[r²SCAN] orthorhombic-II HfO2, under uniaxial strain of +1% in the [010] direction: distance from hafnium to the furthest atom in its first coordination sphere = 2.563 Å, mean ε_trans = -0.237 %